Calculated properties

crystal	space group	method	calculated Eg [eV]
ordered RbIn0.5Ga0.5S2	P2/m	DFT (PBEsol)	1.46